[r²SCAN] RuP3O9 (space group P21/c): theoretical band gap = 0.65 eV